Calculated properties

Within DFT (r2SCAN), ZrHfO [No. 14] is found to have a free-carrier plasma energy without interband screening of 2.98 eV, an unscreened plasma energy (minimum over polarisation directions) of 2.38 eV, a lowest bulk plasmon energy of 14.87 eV, a solar absorptivity of the opaque material of 51 %, a luminous transmittance T_lum for a 10 nm thin film of 31 % and a width of the hyperbolic region of 0.00 eV.

InCuZrHf [No. 99] was studied in DFT (r2SCAN), where its free-carrier plasma energy without interband screening equals 3.56 eV, its unscreened plasma energy (minimum over polarisation directions) equals 3.27 eV, its lowest bulk plasmon energy equals 14.33 eV, its quasi-static Q_LSPR (−ε1/ε2) at 633 nm equals 0.22, its solar absorptivity of the opaque material equals 42 % and its luminous transmittance T_lum for a 10 nm thin film equals 31 %.